Formula; Symmetry; Method; Remark; ΔH_f [eV per atom]; expt.
Ag3Cl2At; Imm2; r²SCAN+SOC; -; -0.4; -
Y2Si; I4/mmm; DFT (r2SCAN); -; -0.6; -
CaZrPd2; P4/mmm; AM05; -; -0.6; -
K2GeSeTe; P21/m; DFT (PBEsol); -; -0.7; -
Pd3Ni3Ge2Si; P-62m; SevenNet-0 (machine-learned potential); doubtful: it relaxed to a cell whose proportions differ from the given one's by over 8%; -0.5; -
CrI2·2H2O; C2/m; r²SCAN+U+rVV10; -; -0.9; -
ScNbO4 (scandium niobate); I41md; hybrid DFT (HSE06); -; -3.2; -
SrCa5Te6; C2/m; DFT (r2SCAN); -; -1.9; -
WTeS; F-43m; DFT (r2SCAN); -; -0.4; -
ZrTiS4Br4; C2; rVV10; -; -1.3; -
NbCo2; Immm; PET-OMat-S (machine-learned potential); -; 0.0; NbCo2 (Fd-3m): formation enthalpy = -13.7 kcal/mol (298 K)
Cd2ZnS3; Imm2; DFT (r2SCAN); -; -0.9; -
C4H3N2O3PZn; P21/c; r²SCAN+rVV10; -; -0.7; -
Pd4Cu3Ag2; C2/m; DFT (r2SCAN); -; -0.1; -
C22H28N2O4; P-1; r²SCAN+rVV10; -; -0.2; -
columbite cobalt niobate; -; r²SCAN+U; -; -2.7; -